Calculated properties

monoclinic FeNi₂PdPt (P2₁/m) / r2SCAN meta-GGA / Fe 3d projected DOS at the Fermi level (states/eV per Fe atom) 0.54 / Ni 3d projected DOS at the Fermi level (states/eV per Ni atom) 1.02 / Pd 4d projected DOS at the Fermi level (states/eV per Pd atom) 0.56 / Pt 5d projected DOS at the Fermi level (states/eV per Pt atom) 0.53